Calculated properties

CaMgGe2O6 in C2/c, F on O's site, site 8f at 0.14 0.26 0.66; r2SCAN with HSE06 band edges; transition level above valence band (+1/-1): 4.07 eV; transition level below conduction band (+1/-1): 1.10 eV
LaCuS2 in P3m1; PBEsol; lowest optical phonon at the zone centre (negative if imaginary): 73.22 cm⁻¹; mean electronic relative permittivity: 8.931; long-wavelength refractive index (mean over directions): 2.989; birefringence (extraordinary less ordinary index): -0.020